Simulation summary

compound; symmetry; method; isochoric heat capacity (50 K) [J/(mol K)]; isochoric heat capacity (100 K) [J/(mol K)]; isochoric heat capacity (200 K) [J/(mol K)]; isochoric heat capacity (298 K) [J/(mol K)]; isochoric heat capacity (600 K) [J/(mol K)]; isochoric heat capacity (1000 K) [J/(mol K)]; observed
Nb2O5; P2_1/m, monoclinic; r2SCAN+rVV10; 16.8; 52.5; 102.9; 128.8; 158.9; 168.7; Nb2O5 (phase not stated): heat capacity = 132 J/(mol K) (300 K)
schafarzikite-type MnSb2O4; -; r2SCAN+U; 35.0; 72.8; 118.3; 141.4; 164.5; 170.8; -
K2CaZrSe4; P2/m, monoclinic; r2SCAN+rVV10; 72.0; 143.2; 182.4; 191.2; 197.6; 199.2; -
Zn2MnTa2O8; C2/c; r2SCAN+U; 44; 112; 203; 251; 302; 316; -
TaV2O6; Amm2; r2SCAN+U; 17.1; 55.8; 127.8; 167.4; 207.0; 217.8; -
Sr3CaO4; Cmmm, orthorhombic; DFT-r2SCAN; 31.2; 92.0; 155.2; 176.8; 193.6; 197.6; -
ZnSnP2; P-4m2, tetragonal; DFT-r2SCAN; 24.4; 50.0; 78.8; 89.2; 96.8; 98.8; -
Ca2CoSbO6; P2_1/c, monoclinic; r2SCAN+U; 21; 76; 157; 196; 233; 243; -
ZnInGaTe2Se2; C2, monoclinic; r2SCAN+rVV10; 72.1; 126.0; 158.9; 167.3; 172.9; 173.6; -
MnV2Se4S2; R3m; r2SCAN+rVV10; 48.6; 123.3; 187.2; 206.1; 219.6; 222.3; -
PtGeSe4; C2/m, monoclinic; r2SCAN+rVV10; 40.2; 95.4; 132.0; 141.6; 147.6; 148.8; -
MnSc2O4; Fd-3m, cubic; r2SCAN+U; 12.6; 45.5; 105.0; 135.1; 163.1; 170.1; -
RbZr2(PO4)3; R-3c, rhombohedral; DFT-r2SCAN; 63; 139; 239; 301; 391; 425; -
BaAuSn3; I4mm; DFT-r2SCAN; 73.5; 106.5; 119.5; 122.5; 124.0; 124.5; -
Ag3VSe2S2; Cmm2, orthorhombic; r2SCAN+rVV10; 72.0; 124.0; 169.6; 184.8; 195.2; 198.4; -
BaNd2PtO5; P4/mbm, tetragonal; DFT-r2SCAN; 49.5; 106.2; 163.8; 189.0; 214.2; 220.5; -